Compound  Symmetry  Functional  Result
GaAlSb₂  P3m1, trigonal  GGA-PBEsol  conventional cell volume (4 atoms) 115.7 Å³
MgZnSSe  Pmm2, orthorhombic  PET-OMat-S (machine-learned potential)  unit cell volume 93.60 Å³; number of atoms in the cell 4; volume per atom 23.40 Å³